Computed values

Formula & Space group & Method & Result & observed \\
\hline
monoclinic SrCa4Pt2 & P21/m & r²SCAN & energy above hull 64 meV/atom; cohesive energy 3.73 eV/atom; states at Fermi level 0.42 per eV per atom; unenhanced Sommerfeld coefficient 6.93 mJ/(mol K²); density 5.01 g/cm³; formation energy with spin-orbit coupling -0.629 eV/atom & - \\
orthorhombic YTeS & Immm & r²SCAN+rVV10 & energy above hull 46 meV/atom; cohesive energy 5.09 eV/atom; states at Fermi level 0.13 per eV per atom; unenhanced Sommerfeld coefficient 0.90 mJ/(mol K²); density 5.28 g/cm³; formation energy with spin-orbit coupling -1.779 eV/atom & - \\
tetragonal Y2AgAu2 & P4/mbm & r²SCAN & energy above hull 26 meV/atom; cohesive energy 4.33 eV/atom; states at Fermi level 0.70 per eV per atom; unenhanced Sommerfeld coefficient 8.30 mJ/(mol K²); density 9.86 g/cm³; formation energy with spin-orbit coupling -0.773 eV/atom & - \\
monoclinic Ga2S3 (digallium trisulfide) & Cm & r²SCAN+rVV10 & vibrational entropy (50 K) 16.0 J/(mol K); vibrational entropy (100 K) 46.0 J/(mol K); vibrational entropy (200 K) 101.0 J/(mol K); vibrational entropy (298 K) 142.5 J/(mol K); vibrational entropy (600 K) 224.0 J/(mol K); vibrational entropy (1000 K) 286.5 J/(mol K) & Ga2S3 (Cc): standard entropy = 33.4 cal/(mol K) (298 K) \\